DFT results

[r2SCAN] cubic C (carbon) (space group Fd-3m, no. 227), interstitial He (He(i)) diffusion, diamond-cubic, q = 0: migration barrier (in all three dimensions) = 2.25 eV
[PBEsol] alpha-copper indium diselenide, +1.6% uniaxial strain along [110]: lowest optical phonon at the zone centre (negative if imaginary) = 56.45 cm⁻¹, mean lattice thermal conductivity at 300 K = 7.520 W/(m K), lattice thermal conductivity across the c axis at 300 K = 7.512 W/(m K), lattice thermal conductivity along the c axis at 300 K = 7.535 W/(m K), mean lattice thermal conductivity at 300 K with a single isotope of each element = 7.577 W/(m K) [lab value: unstrained CuInSe2 (I-42d): thermal conductivity = 3.7 W/(m K) (298 K), thermal conductivity = 0.086 W/(cm K) (273 K); unstrained CuInSe2 (chalcopyrite, I-42d): thermal conductivity = 3.7 W/(m K) (300 K)]